DFT results

(H3O)VF6 (space group P-1, no. 2) was studied in r2SCAN + SOC, where its magnitude of the valence-band spin splitting equals 0.00 meV, its linear spin-splitting coefficient for holes equals 0.00 eV Å, its conduction-electron spin splitting equals 0.00 meV and its CB spin-splitting coefficient α equals 0.00 eV Å.
Within r2SCAN + SOC, Ra2CePtO6 (space group Fm-3m, no. 225) is found to have a magnitude of the valence-band spin splitting of 0.00 meV, a linear spin-splitting coefficient for holes of 0.00 eV Å, a conduction-electron spin splitting of 0.00 meV and a CB spin-splitting coefficient α of 0.00 eV Å.
Within r2SCAN + SOC, Rb3ZrSe3 (space group C2/m) is found to have a magnitude of the valence-band spin splitting of 0.00 meV, a linear spin-splitting coefficient for holes of 0.00 eV Å, a conduction-electron spin splitting of 0.00 meV and a CB spin-splitting coefficient α of 0.00 eV Å.
Cs2AgAcCl6 (space group Fm-3m, no. 225) was studied in r2SCAN + SOC, where its magnitude of the valence-band spin splitting equals 0.00 meV, its linear spin-splitting coefficient for holes equals 0.00 eV Å, its conduction-electron spin splitting equals 0.00 meV and its CB spin-splitting coefficient α equals 0.00 eV Å.
Within r2SCAN + SOC, LiBi4Nb3O14 (space group C2/c, no. 15) is found to have a magnitude of the valence-band spin splitting of 0.00 meV, a linear spin-splitting coefficient for holes of 0.00 eV Å, a conduction-electron spin splitting of 0.00 meV and a CB spin-splitting coefficient α of 0.00 eV Å.
Within r2SCAN + SOC, K2GaAlSe4 (space group I-4, no. 82) is found to have a magnitude of the valence-band spin splitting of 9 meV, a linear spin-splitting coefficient for holes of 0.17 eV Å and a conduction-electron spin splitting of 0.00 meV.
Hf2ON2 (space group P1, no. 1) was studied in r2SCAN + SOC, where its magnitude of the valence-band spin splitting equals 29 meV, its conduction-electron spin splitting equals 0.00 meV and its CB spin-splitting coefficient α equals 0.06 eV Å.
Within r2SCAN + SOC, Ca3SbBO3 (space group P63/mmc) is found to have a magnitude of the valence-band spin splitting of 0.00 meV, a linear spin-splitting coefficient for holes of 0.00 eV Å, a conduction-electron spin splitting of 0.00 meV and a CB spin-splitting coefficient α of 0.00 eV Å.
YBi3O6 (space group R-3, no. 148) was studied in r2SCAN + SOC, where its magnitude of the valence-band spin splitting equals 0.00 meV, its linear spin-splitting coefficient for holes equals 0.00 eV Å, its conduction-electron spin splitting equals 0.00 meV and its CB spin-splitting coefficient α equals 0.00 eV Å.
CrH2C4PO4 (space group Cmce) was studied in r2SCAN + SOC, where its magnitude of the valence-band spin splitting equals 0.00 meV, its linear spin-splitting coefficient for holes equals 0.00 eV Å, its conduction-electron spin splitting equals 0.00 meV and its CB spin-splitting coefficient α equals 0.00 eV Å.
Ag2SnGeBr6 (space group R3, no. 146) was studied in r2SCAN + SOC, where its magnitude of the valence-band spin splitting equals 34 meV, its linear spin-splitting coefficient for holes equals 0.43 eV Å and its conduction-electron spin splitting equals 46 meV.
Rb2GeBr2Cl4 (space group I4/mmm, no. 139) was studied in r2SCAN + SOC, where its magnitude of the valence-band spin splitting equals 0.00 meV, its linear spin-splitting coefficient for holes equals 0.00 eV Å, its conduction-electron spin splitting equals 0.00 meV and its CB spin-splitting coefficient α equals 0.00 eV Å.